Computed values

Crystal  System  Functional  Largest long-lived d-shell local moment in the paramagnetic state [Bohr magnetons]  Largest instantaneous d-electron local moment [Bohr magnetons]
L21 Co2FeSi  (001) biaxial strain, ε = +1.5%  PBEsol+DMFT  2.522  2.727